Calculations on Fe_i diffusion in Si (diamond-cubic, neutral charge state, unpaired electrons: 2) with RPA+ on HSE06's orbitals yield a migration barrier (in all three dimensions) of 0.77 eV.

With RPA+ on HSE06's orbitals, we obtain for Ru_i diffusion in SiC (4H, 2+ charge state) (remark: this method missed its lab check) a migration barrier (within the (0 0 1) plane) of 3.44 eV.

With DFT-HSE06, we obtain for Na_i diffusion in InP (zinc-blende, 1+ charge state) a migration barrier (in all three dimensions) of 0.91 eV.